At the r2SCAN level, tetragonal CrRuBa4O8 [P4/mmm] shows a magnetic moment of 0.00 μB per formula unit.

At the r2SCAN level, Fe3Pt4Ga [Pmmm] shows a net magnetic moment per f.u. of 10.8 Bohr magnetons.

At the r2SCAN level, cubic GaHf3 [Pm-3m] shows a magnetic moment per formula unit of 0.00 μB.

According to PBEsol, LaY5Ir2O14 [C2/m] (remark: another spin order may be lower) has a magnetic moment of 3.76 μB per formula unit.

At the r2SCAN level, orthorhombic FeCrTa2 [Cmcm] shows a magnetic moment of 1.2 μB per formula unit.

According to HSE06, orthorhombic Hf2CuCeN4 [Cmcm] (remark: another spin order may be lower) has a total spin moment per formula unit of 0.84 μB.

At the LDA level, orthorhombic PdCoFeV [Pmmm] (remark: doubtful; another spin order may be lower) shows a total spin moment of 1.79 μB/formula unit.

At the r2SCAN level, UAuP2 [I4/mmm] (remark: doubtful; another spin order may be lower) shows a net magnetic moment per f.u. of 1.54 Bohr magnetons.

According to r2SCAN+rVV10, cubic Mg3BaLiTe4I [P213] has a net moment per formula unit of 0.00 μB.

At the r2SCAN+rVV10 level, hexagonal MnLuO3 [P63cm] shows a net magnetic moment of 1.33 μB per formula unit.

At the r2SCAN level, monoclinic Zr2ThO6 [C2/c] shows a magnetic moment per formula unit of 0.00 μB.

According to r2SCAN, cubic Au4Li15 [I-43d] has a total spin moment per formula unit of 0.00 μB.

According to r2SCAN+rVV10, B1 CaS has a total spin moment per formula unit of 0.00 μB.

At the r2SCAN level, triclinic AgSO4·H2O [P-1] shows a total magnetic moment per formula unit of 0.00 μB.

At the r2SCAN+rVV10 level, trigonal Ir4Pt2BaTlCsB7N7Te12 [P3] shows a magnetic moment of 0.00 μB per formula unit.

According to PBE, monoclinic Ti2Li3SbO6 [C2/m] (remark: another spin order may be lower) has a total spin moment of 2.00 μB/formula unit.